Calculated properties

Sc<sub>2</sub>RhIr in Fm-3m by DFT (PBEsol) → unit cell volume (16 atoms) 259.0 Å³
LuAg16In7B8S32 in I-4 by hybrid DFT (HSE06) → volume of the conventional unit cell 2611 Å³, number of formula units Z 2
NbAl in P-6m2 by SG4 → cell volume (2 atoms) 33.81 Å³
TiTaC<sub>2</sub> in P4/mmm by DFT (LDA) → volume of the conventional unit cell 40.93 Å³, number of atoms in the cell 4